Simulation summary

Within DFT-PBEsol, indium on the aluminum site in Ti5Al2C3 MAX phase (dopant: In, 16.7%) is found to have a density of states within about 0.4 eV of the Fermi energy of 0.350 states/eV per atom.